DFT results

## Eu$_2$TmTaO$_6$ (europium thulium tantalum oxide) in C2/m, monoclinic
r2SCAN results
abs(m$_s$) on Eu (SOC, no Tm-4f moments): 6.66 μB
net spin magnetization excluding the 4f moments of thulium (SOC included): 13.96 μB per formula unit